Simulation summary

[r2SCAN+D3(BJ)] AsFCl2 in Cm (remark: doubtful: it relaxed to a cell whose proportions differ from the given one's by over 8%): electron band mass = 1.11 m0
[HSE06] Cs2NaLiTe2 in Ibam: calculated energy gap = 3.02 eV
[HSE06 + spin-orbit coupling] ZnMgTe (Zn fraction 0.3125)/HgZnTe (Hg fraction 0.625), coherently strained to (001)-oriented Hg0.625Zn0.375Te: Ec(Hg0.625Zn0.375Te) - Ec(Zn0.3125Mg0.6875Te) = -1.32 eV, Ev(Zn0.3125Mg0.6875Te) - Ev(Hg0.625Zn0.375Te) = -0.777 eV, calculated band gap Eg of Zn0.3125Mg0.6875Te = 2.53 eV, calculated band gap Eg of Hg0.625Zn0.375Te = 0.426 eV
[LDA] WMoRuNi in Pmm2, [010] axis strained uniaxially by -1.6%: density of states within about 0.2 eV of the Fermi energy = 0.959 states/eV per atom, average Fermi velocity = 3.352 10⁵ m/s
[r2SCAN] La4O4SeS2 in Amm2 (remark: signs depend on the cell's orientation): Pockels tensor component r13 (electronic part) = 0.83 pm/V, Pockels tensor component r33 (electronic part) = 0.53 pm/V, Pockels tensor component r51 (electronic part) = 1.22 pm/V, Pockels tensor component r23 (electronic part) = -0.05 pm/V, Pockels tensor component r42 (electronic part) = -0.06 pm/V
[r2SCAN] K2LiMnH6 in Fm-3m: bulk elastic modulus = 30 GPa
[r2SCAN] La7Ru2Ga2 in Imm2: Drude plasma energy ħΩ_p = 1.46 eV, √⟨v_F²⟩ = 2.14 ×10⁵ m/s, bulk resistivity × electron mean free path = 53.4 ×10⁻¹⁶ Ω m², lowest Drude plasma frequency = 1.04 eV, maximum plasma energy ħω_p = 1.75 eV, ρλ product along the best axis = 40.1 ×10⁻¹⁶ Ω m²
[HSE06 + spin-orbit coupling] InAlN2 in Pmc2_1, holes: highest power factor normalised by the relaxation time at 300 K = 7.6 ×10¹⁰ W/(m K² s), highest power factor normalised by the relaxation time at 600 K = 21 ×10¹⁰ W/(m K² s), highest power factor normalised by the relaxation time at 900 K = 43 ×10¹⁰ W/(m K² s)
[SevenNet-0 (machine-learned potential)] CaAg2SiSe4 in I222: minimum optical phonon frequency ω_min at the Γ point (imaginary modes negative) = 33.89 1/cm
[r2SCAN] SrRu2P2 in I4/mmm, dilute F solute on P's site (remark: with a chemical potential of -2.35 eV for the replaced atom): solution energy relative to the elemental solute = -1.47 eV
[r2SCAN+U] Na2TiV2O6 in C2/m: average partial charge on sodium by Bader partitioning = 0.88 e, average partial charge on titanium by Bader partitioning = 2.35 e, average partial charge on vanadium by Bader partitioning = 1.91 e, average partial charge on oxygen by Bader partitioning = -1.32 e
[r2SCAN shifted to the HSE06 gap + spin-orbit coupling] CaBiO(CO3)F in Pcca: refractive index for 589 nm light polarised parallel to the a-axis = 2.03, index of refraction for b-polarized light (589 nm) = 1.97, c-axis refractive index at 589 nm = 2.02
[r2SCAN+U] cubic Zn2Ti3O8: formation enthalpy = -2.83 eV atom⁻¹
[r2SCAN] Li2LaNpO2Te2 in P4mm: electron band mass = 1.40 m0
[HSE06 + spin-orbit coupling] MgSe/ZnSe, coherently strained to (001)-oriented Hg0.0625Cd0.9375S: Ec(ZnSe) - Ec(MgSe) = -0.499 eV, Ev(MgSe) - Ev(ZnSe) = -0.977 eV, calculated band gap Eg of MgSe = 3.526 eV, calculated band gap Eg of ZnSe = 2.050 eV
[HSE06] Rb3NpO4 in P2/c: calculated smallest direct band-gap energy Eg,dir = 3.03 eV
[HSE06] NiScON in P4/mmm: ε∞ = 6.71, refractive index = 2.59, birefringence magnitude = 0.114, reflectance R (hν < Eg) = 0.196, clamped-ion polarisability = 6.39 Å³ per formula unit
[r2SCAN] LiAcPuO6 in P312: occupation n_5f per Pu atom = 4.7, occupied Pu 5f band centre relative to the VBM = -2.45 eV, occupation n_2p per O atom = 4.5, occupied O 2p band centre relative to the VBM = -2.20 eV
[r2SCAN] Al2CrS4 in I-4: average partial charge on aluminum by Bader partitioning = 2.35 e, average partial charge on chromium by Bader partitioning = 1.24 e, average partial charge on sulfur by Bader partitioning = -1.48 e
[r2SCAN] LiMo2SbO8 in C2/c: electron effective mass along [001] = 1.4 m0, me*[010] = 4.5 m0
[r2SCAN and r2SCAN+rVV10] W2MoSe4S2 in P3m1: ε∞ = 11.2, ionic part of the relative permittivity = 0.15, refractive index = 3.35, birefringence magnitude = 1.451, reflectance R (hν < Eg) = 0.292, clamped-ion polarisability = 33.8 Å³ per formula unit
[r2SCAN] Ni2Pt8Ga in C2/m: magnitude of the Ni spin magnetic moment with spin-orbit coupling = 1.01 μ_B, total ms (with SOC) = 3.25 μB per formula unit
[HSE06] HgPb3Se3Te in R3m, pressurized to 4 GPa: calculated lowest direct band-gap energy E_dir = 0.525 eV
[r2SCAN+U] RaY2Mn2O7 in I4/mmm: density of states at the Fermi level with spin-orbit coupling = 0.08 per eV per atom